We ran GGA-PBEsol on Ge(111) terminated with 2/3 Cl and 1/3 H under +0.5% strain and found that its grafting energy is -0.333 eV per site.
When (111)-oriented diamond with surface coverages of ⅓ OH and ⅔ H under an applied strain of −1.5% is calculated with LDA, the grafting energy is 0.262 eV per site and the ionisation potential is 4.00 eV.
When the Si(111) surface with 2/3 ML Br and 1/3 ML CN is calculated with GGA-PBEsol, the grafting energy is -0.462 eV per site.
When the Si(111) surface with 2/3 ML CH3 and 1/3 ML I is calculated with GGA-PBEsol, the grafting energy is -0.0232 eV per site.